Computed values

compound & space group & method & unit cell volume [Å³] & number of formula units Z \\
\hline
Ti3Te & Fm-3m & r2SCAN & 281.4 & 4 \\